Calculated properties

formula; symmetry; functional; L* (CIELAB colour); a* value; CIELAB b*; chroma C*
Ti3Fe2Ga3; P-62m; DFT-r2SCAN; 78; 1; 2; 2
Y2NiAuGa4; Amm2; DFT-r2SCAN; 78; 0.00; 2; 2